First-principles data

TiSiCSn (#160) by r2SCAN -> lowest zone-center optical phonon frequency (negative if imaginary) 73.63 cm^-1
InRaSb (#62) by r²SCAN+rVV10 -> real dielectric function ε1(633 nm) 12, imaginary part of the dielectric function at 633 nm 16
CaAl4O7 (C2/c), interstitial H by r²SCAN with HSE06 band edges -> transition level ε(−/+) measured from the VBM 3.96 eV, transition level ε(−/+) measured down from the CBM 1.86 eV
MgCa2BaTe4 (#63) by r²SCAN+rVV10 -> K0 36 GPa
In6Al7 (R-3m) by HSE06 -> theoretical energy band gap 0.0 eV
AuSn2GeTe4 (P2/m) by r²SCAN+rVV10 -> electronic density of states N(EF) with SO coupling 0.28 per eV per atom
MnCrSnO6 (P42nm) by r²SCAN+U -> atomic volume 10 Å³/atom
TiPmCsSe4 (#11) by HSE06 (remark: 4f levels left out) -> theoretical energy band gap 2.5 eV